Calculated properties

formula, symmetry, method, result
Cu3P6Si3Sn2, "I-43m, No. 217", r²SCAN+rVV10, magnetic moment 0.00 μB/formula unit
2H-tin disulfide, "P-3m1, No. 164", HSE06+D3, total magnetic moment per formula unit 0.00 Bohr magnetons
Co2GeLaP, "I4mm, No. 107", OFR2, total magnetic moment per formula unit 1.48 μB
triiron aluminide (Fe3Al), "Fm-3m, No. 225", PBE, magnetic moment per formula unit 6.01 μB